First-principles data

Q: What does r²SCAN give for Fe4Pt3Ga in I4/mmm?
A: The total spin moment is 12.8 μB per formula unit.

Task: estimate the LDA result for AlLa2O6Ru in Fm-3m.
Answer: net magnetic moment 0.00 μB per formula unit

Task: estimate the MS1 result for Co3Ge2Si in P-3m1 (remark: another spin order may be lower).
Answer: magnetic moment 2.71 μB per formula unit

Task: estimate the GGA-PBEsol result for CoPd5Pt6 in Cmmm (remark: another spin order may be lower).
Answer: total magnetic moment 4.51 μB per formula unit